First-principles data

According to r²SCAN+U, kröhnkite (Na2Cu(SO4)2·2H2O) has a formation energy from the elements of -1.55 eV atom⁻¹.
At the r²SCAN level, PtRh3Ni2Al6 in No. 107 shows a formation energy from the elements of -0.96 eV atom⁻¹.